CaYAlO₄(001) slab [Cmcm]; r2SCAN; surface energy σ 1.43 J m⁻²
MgNi₅P₂(010) slab [Immm], 6.4 Å thick film; r2SCAN; surface energy σ 1.83 J m⁻²